First-principles data

[r²SCAN] Ni₅Co₃O₁₆ [R3̄m, rhombohedral] (remark: the magnetic order is undecided): net moment = 3.00 μB/formula unit
[PBE+U] Cs3Fe2O4 [Cmcm] (remark: another spin order may be lower): net moment = 7.00 μB/formula unit
[r²SCAN] Np₃Ni₂₀B₆ [Fm3̄m, cubic] (remark: the magnetic order is undecided): net moment = 9.93 μB/formula unit
[r²SCAN+rVV10] AlSiTe [R3̄m, rhombohedral]: net moment = 0.00 μB/formula unit
[r²SCAN+rVV10] TlLaCd₂S₄ [R3̄m, rhombohedral]: net moment = 0.00 μB/formula unit
[PBEsol] Sr₄IrO₆ [R3̄c, rhombohedral]: net moment = 0.99 μB/formula unit
[r²SCAN+rVV10] In₂AlAsP₂ [R3̄m, rhombohedral]: net moment = 0.00 μB/formula unit
[PBEsol] TaMnPb₂Si₂ [C2/m, monoclinic] (remark: another spin order may be lower): net moment = 3.25 μB/formula unit
[r²SCAN+rVV10] AgMgGaSe3 [Cm]: net moment = 0.00 μB/formula unit
[PBE] Ba₂Ag₃Ge₅ [P4̄m2, tetragonal]: net moment = 0.00 μB/formula unit
[vdW-DF-C09] BiMnO3 [R3] (remark: not the ground state): net moment = 0.99 μB/formula unit
[r²SCAN] EuPd [Cmcm]: net moment = 0.00 μB/formula unit
[PBEsol] Li₂CrF₄ [C2/m, monoclinic]: net moment = 0.00 μB/formula unit
[r²SCAN] VMnB₂ [Amm2, orthorhombic]: net moment = 2.10 μB/formula unit
[r²SCAN+rVV10] Ag₂Br₃ [C2/m, monoclinic]: net moment = 0.29 μB/formula unit
[PBEsol+SOC] CoPt2 [Cmcm]: net moment = 2.41 μB/formula unit